DFT results

When CdAlAsSe (R3m) is calculated with r2SCAN + SOC, the a-axis electrical conductivity per relaxation time σ/τ of the undoped material at 900 K is 0.00024 ×10¹⁸ per Ω m s and the intrinsic σ/τ along c at 900 K is 0.00026 ×10¹⁸ per Ω m s.
When the (210) surface plane of gamma-magnesium orthogermanate is calculated with r²SCAN, the surface energy per unit area is 1.92 J/m^2.
When Mg3Hf3Ir3In2Ga (Imm2) is calculated with r²SCAN (remark: doubtful), the hole effective mass (harmonic mean over directions) is 0.563 m0.
We ran r²SCAN on BaPtZn2Ge (I4mm) and found that its C11 is 118 GPa, its C12 is 30.6 GPa, its C13 is 64.7 GPa, its C33 is 117 GPa, its C44 is 35.7 GPa and its C66 is 17.4 GPa.